Calculations on Ca1 P2 Sr2 [#36] with r2SCAN + spin-orbit coupling yield a undoped conductivity over relaxation time (a, 900 K) of 0.00024 ×10¹⁸ per Ω m s, a undoped conductivity over relaxation time (b, 900 K) of 6e-05 ×10¹⁸ per Ω m s and a undoped conductivity over relaxation time (c, 900 K) of 8.5e-05 ×10¹⁸ per Ω m s.
With HSE06 + spin-orbit coupling, we obtain for Ga1 Re1 Si1 [#129] a undoped conductivity over relaxation time (300 K) of 1.6e-05 ×10¹⁸ per Ω m s, a undoped conductivity over relaxation time (600 K) of 0.021 ×10¹⁸ per Ω m s and a undoped conductivity over relaxation time (900 K) of 0.28 ×10¹⁸ per Ω m s.
With HSE06 + spin-orbit coupling, we obtain for Al1 Bi1 Cd1 Te1 [#160] a undoped conductivity over relaxation time (a, 300 K) of 0.12 ×10¹⁸ per Ω m s, a undoped conductivity over relaxation time (a, 600 K) of 0.61 ×10¹⁸ per Ω m s, a undoped conductivity over relaxation time (a, 900 K) of 1.4 ×10¹⁸ per Ω m s, a undoped conductivity over relaxation time (c, 300 K) of 0.035 ×10¹⁸ per Ω m s, a undoped conductivity over relaxation time (c, 600 K) of 0.20 ×10¹⁸ per Ω m s and a undoped conductivity over relaxation time (c, 900 K) of 0.49 ×10¹⁸ per Ω m s.
With r2SCAN + spin-orbit coupling, we obtain for AgTaS3 [Cmcm] (remark: The undoped crystal's own electrons and holes change the coefficient by 10 μV/K or more up to 10¹⁹ per cm³ at 300 K, up to 10²⁰ at 600 K and up to 10²⁰ at 900 K, and the second set's often at heavier doping and lower temperature too. Those values hang on the gap, and on giving electrons and holes the same relaxation time. r2SCAN usually makes a gap too narrow. HSE06 gives these bands a gap of 0.41 eV) a undoped conductivity over relaxation time (300 K) of 0.75 ×10¹⁸ per Ω m s, a undoped conductivity over relaxation time (600 K) of 2.3 ×10¹⁸ per Ω m s and a undoped conductivity over relaxation time (900 K) of 4.4 ×10¹⁸ per Ω m s.
With r2SCAN + spin-orbit coupling, we obtain for ordered ZnTe0.5Se0.5 [#156] (remark: The undoped crystal's own electrons and holes change the coefficient by 10 μV/K or more up to 10¹⁸ per cm³ at 900 K, and the second set's often at heavier doping and lower temperature too. Those values hang on the gap, and on giving electrons and holes the same relaxation time. r2SCAN usually makes a gap too narrow. HSE06 gives these bands a gap of 1.21 eV) a undoped conductivity over relaxation time (600 K) of 0.0014 ×10¹⁸ per Ω m s and a undoped conductivity over relaxation time (900 K) of 0.031 ×10¹⁸ per Ω m s.
With HSE06 + spin-orbit coupling, we obtain for N2 Sr6 Te3 [#139] a undoped conductivity over relaxation time (a, 900 K) of 0.00066 ×10¹⁸ per Ω m s and a undoped conductivity over relaxation time (c, 900 K) of 0.00011 ×10¹⁸ per Ω m s.
With HSE06 + spin-orbit coupling, we obtain for Cu1 F1 Nb2 O6 Sr1 [#119] a undoped conductivity over relaxation time (a, 900 K) of 0.014 ×10¹⁸ per Ω m s.
With r2SCAN + spin-orbit coupling, we obtain for Ca1 Hg1 Sn1 [#186] (remark: The undoped crystal's own electrons and holes change the coefficient by 10 μV/K or more up to 10²⁰ per cm³ at 300 K, up to 10²⁰ at 600 K and up to 10²⁰ at 900 K, and the second set's often at heavier doping and lower temperature too. Those values, of which some even have their sign reversed, hang on the overlap, and on giving electrons and holes the same relaxation time. r2SCAN can close a real gap. HSE06 gives these bands no gap) a undoped conductivity over relaxation time (300 K) of 40 ×10¹⁸ per Ω m s, a undoped conductivity over relaxation time (600 K) of 45 ×10¹⁸ per Ω m s and a undoped conductivity over relaxation time (900 K) of 53 ×10¹⁸ per Ω m s.
Calculations on Au1 Rb1 Te1 [#51] with HSE06 + spin-orbit coupling yield a undoped conductivity over relaxation time (900 K) of 0.0013 ×10¹⁸ per Ω m s.
With HSE06 + spin-orbit coupling, we obtain for As4 Pd4 Zr3 [#6] a undoped conductivity over relaxation time (best conducting, 300 K) of 34 ×10¹⁸ per Ω m s, a undoped conductivity over relaxation time (best conducting, 600 K) of 35 ×10¹⁸ per Ω m s, a undoped conductivity over relaxation time (best conducting, 900 K) of 37 ×10¹⁸ per Ω m s, a undoped conductivity over relaxation time (second, 300 K) of 33 ×10¹⁸ per Ω m s, a undoped conductivity over relaxation time (second, 600 K) of 34 ×10¹⁸ per Ω m s and a undoped conductivity over relaxation time (second, 900 K) of 35 ×10¹⁸ per Ω m s.
Calculations on O2 Sb2 Se3 Sr2 [#12] with r2SCAN + spin-orbit coupling (remark: The undoped crystal's own electrons and holes change the coefficient by 10 μV/K or more up to 10¹⁸ per cm³ at 900 K, and the second set's often at heavier doping and lower temperature too. Those values hang on the gap, and on giving electrons and holes the same relaxation time. r2SCAN usually makes a gap too narrow. HSE06 gives these bands a gap of 1.12 eV) yield a undoped conductivity over relaxation time (best conducting, 600 K) of 0.0018 ×10¹⁸ per Ω m s, a undoped conductivity over relaxation time (best conducting, 900 K) of 0.062 ×10¹⁸ per Ω m s, a undoped conductivity over relaxation time (second, 600 K) of 0.0017 ×10¹⁸ per Ω m s, a undoped conductivity over relaxation time (second, 900 K) of 0.058 ×10¹⁸ per Ω m s, a undoped conductivity over relaxation time (third, 600 K) of 0.00016 ×10¹⁸ per Ω m s and a undoped conductivity over relaxation time (third, 900 K) of 0.0057 ×10¹⁸ per Ω m s.
Calculations on P1 Pd1 Pr1 [#194] with HSE yield a undoped conductivity over relaxation time (300 K) of 140 ×10¹⁸ per Ω m s, a undoped conductivity over relaxation time (600 K) of 140 ×10¹⁸ per Ω m s and a undoped conductivity over relaxation time (900 K) of 140 ×10¹⁸ per Ω m s.
With HSE06 + spin-orbit coupling, we obtain for Ba2CdAs2 [Cmc21] a undoped conductivity over relaxation time (a, 600 K) of 0.00013 ×10¹⁸ per Ω m s, a undoped conductivity over relaxation time (a, 900 K) of 0.0071 ×10¹⁸ per Ω m s, a undoped conductivity over relaxation time (b, 600 K) of 0.00013 ×10¹⁸ per Ω m s, a undoped conductivity over relaxation time (b, 900 K) of 0.0066 ×10¹⁸ per Ω m s, a undoped conductivity over relaxation time (c, 600 K) of 0.00011 ×10¹⁸ per Ω m s and a undoped conductivity over relaxation time (c, 900 K) of 0.0061 ×10¹⁸ per Ω m s.
Calculations on Be1 Hg1 Te2 [#8] with r2SCAN + spin-orbit coupling (remark: The undoped crystal's own electrons and holes change the coefficient by 10 μV/K or more up to 10¹⁸ per cm³ at 900 K, and the second set's often at heavier doping and lower temperature too. Those values hang on the gap, and on giving electrons and holes the same relaxation time. r2SCAN usually makes a gap too narrow. HSE06 gives these bands a gap of 1.37 eV) yield a undoped conductivity over relaxation time (600 K) of 0.00031 ×10¹⁸ per Ω m s and a undoped conductivity over relaxation time (900 K) of 0.016 ×10¹⁸ per Ω m s.
With HSE06 + spin-orbit coupling, we obtain for ordered Mg2Sn0.5Ge0.5 [#166] a undoped conductivity over relaxation time (a, 300 K) of 0.16 ×10¹⁸ per Ω m s, a undoped conductivity over relaxation time (a, 600 K) of 1.6 ×10¹⁸ per Ω m s, a undoped conductivity over relaxation time (a, 900 K) of 4.9 ×10¹⁸ per Ω m s, a undoped conductivity over relaxation time (c, 300 K) of 0.060 ×10¹⁸ per Ω m s, a undoped conductivity over relaxation time (c, 600 K) of 0.72 ×10¹⁸ per Ω m s and a undoped conductivity over relaxation time (c, 900 K) of 2.7 ×10¹⁸ per Ω m s.
With HSE06 + spin-orbit coupling, we obtain for Sb2 Se3 [#12] a undoped conductivity over relaxation time (600 K) of 0.0047 ×10¹⁸ per Ω m s and a undoped conductivity over relaxation time (900 K) of 0.12 ×10¹⁸ per Ω m s.
Calculations on O7 Sc3 V1 [#20] with r2SCAN + spin-orbit coupling yield a undoped conductivity over relaxation time (900 K) of 0.00010 ×10¹⁸ per Ω m s.
With r2SCAN + spin-orbit coupling, we obtain for Cu1 P1 Se4 [#15] (remark: The undoped crystal's own electrons and holes change the coefficient by 10 μV/K or more up to 10¹⁸ per cm³ at 600 K and up to 10²⁰ at 900 K, and the second set's often at heavier doping and lower temperature too. Those values, of which some even have their sign reversed, hang on the gap, and on giving electrons and holes the same relaxation time. r2SCAN usually makes a gap too narrow. HSE06 gives these bands a gap of 1.24 eV) a undoped conductivity over relaxation time (best conducting, 600 K) of 0.020 ×10¹⁸ per Ω m s, a undoped conductivity over relaxation time (best conducting, 900 K) of 0.36 ×10¹⁸ per Ω m s, a undoped conductivity over relaxation time (second, 600 K) of 0.013 ×10¹⁸ per Ω m s, a undoped conductivity over relaxation time (second, 900 K) of 0.20 ×10¹⁸ per Ω m s, a undoped conductivity over relaxation time (third, 600 K) of 0.0089 ×10¹⁸ per Ω m s and a undoped conductivity over relaxation time (third, 900 K) of 0.14 ×10¹⁸ per Ω m s.
Calculations on Al1 Se1 Sn1 [#166] with r2SCAN + spin-orbit coupling (remark: The undoped crystal's own electrons and holes change the coefficient by 10 μV/K or more up to 10²⁰ per cm³ at 300 K, up to 10²⁰ at 600 K and up to 10²¹ at 900 K, and the second set's often at heavier doping and lower temperature too. Those values, of which some even have their sign reversed, hang on the overlap, and on giving electrons and holes the same relaxation time. r2SCAN can close a real gap. HSE06 gives these bands no gap) yield a undoped conductivity over relaxation time (a, 300 K) of 81 ×10¹⁸ per Ω m s, a undoped conductivity over relaxation time (a, 600 K) of 88 ×10¹⁸ per Ω m s, a undoped conductivity over relaxation time (a, 900 K) of 95 ×10¹⁸ per Ω m s, a undoped conductivity over relaxation time (c, 300 K) of 13 ×10¹⁸ per Ω m s, a undoped conductivity over relaxation time (c, 600 K) of 12 ×10¹⁸ per Ω m s and a undoped conductivity over relaxation time (c, 900 K) of 13 ×10¹⁸ per Ω m s.
Calculations on Mg1 N2 Zr1 [#62] with r2SCAN + spin-orbit coupling yield a undoped conductivity over relaxation time (a, 900 K) of 5.6e-05 ×10¹⁸ per Ω m s, a undoped conductivity over relaxation time (b, 900 K) of 0.00022 ×10¹⁸ per Ω m s and a undoped conductivity over relaxation time (c, 900 K) of 4e-05 ×10¹⁸ per Ω m s.
Calculations on marcasite-type RuSb2 [Pnnm] with r2SCAN + spin-orbit coupling (remark: The undoped crystal's own electrons and holes change the coefficient by 10 μV/K or more up to 10¹⁸ per cm³ at 300 K, up to 10²⁰ at 600 K and up to 10²⁰ at 900 K, and the second set's often at heavier doping and lower temperature too. Those values hang on the gap, and on giving electrons and holes the same relaxation time. HSE06 gives these bands a gap of 0.52 eV) yield a undoped conductivity over relaxation time (c, 300 K) of 0.072 ×10¹⁸ per Ω m s, a undoped conductivity over relaxation time (c, 600 K) of 1.2 ×10¹⁸ per Ω m s and a undoped conductivity over relaxation time (c, 900 K) of 4.7 ×10¹⁸ per Ω m s.
With HSE06 + spin-orbit coupling, we obtain for As4 Hf3 Pd4 [#6] a undoped conductivity over relaxation time (third, 300 K) of 9.9 ×10¹⁸ per Ω m s, a undoped conductivity over relaxation time (third, 600 K) of 11 ×10¹⁸ per Ω m s and a undoped conductivity over relaxation time (third, 900 K) of 12 ×10¹⁸ per Ω m s.
With r2SCAN + spin-orbit coupling, we obtain for Cr1 Cu2 S4 [#121] (remark: The undoped crystal's own electrons and holes change the coefficient by 10 μV/K or more up to 10¹⁹ per cm³ at 600 K and up to 10²⁰ at 900 K, and the second set's often at heavier doping and lower temperature too. Those values hang on the gap, and on giving electrons and holes the same relaxation time. r2SCAN usually makes a gap too narrow. HSE06 gives these bands a gap of 1.15 eV) a undoped conductivity over relaxation time (a, 300 K) of 0.0029 ×10¹⁸ per Ω m s, a undoped conductivity over relaxation time (a, 600 K) of 0.36 ×10¹⁸ per Ω m s, a undoped conductivity over relaxation time (a, 900 K) of 2.3 ×10¹⁸ per Ω m s, a undoped conductivity over relaxation time (c, 300 K) of 0.00064 ×10¹⁸ per Ω m s, a undoped conductivity over relaxation time (c, 600 K) of 0.062 ×10¹⁸ per Ω m s and a undoped conductivity over relaxation time (c, 900 K) of 0.41 ×10¹⁸ per Ω m s.
Calculations on Ir1 Si3 Sm1 [#107] with HSE yield a undoped conductivity over relaxation time (a, 300 K) of 400 ×10¹⁸ per Ω m s, a undoped conductivity over relaxation time (a, 600 K) of 400 ×10¹⁸ per Ω m s, a undoped conductivity over relaxation time (a, 900 K) of 400 ×10¹⁸ per Ω m s, a undoped conductivity over relaxation time (c, 300 K) of 370 ×10¹⁸ per Ω m s, a undoped conductivity over relaxation time (c, 600 K) of 370 ×10¹⁸ per Ω m s and a undoped conductivity over relaxation time (c, 900 K) of 370 ×10¹⁸ per Ω m s.